| Crystal | Symmetry | System | Functional | Remark | r2SCAN activation energy for NH₃ dissociation from the gas phase [eV] |
|---|---|---|---|---|---|
| Hf2 Mo1 Tl1 | P4/mmm | (001) face | DFT (r2SCAN) | on the Hf side of (001), with the saddle 0.27 eV below the gas | 0.00 |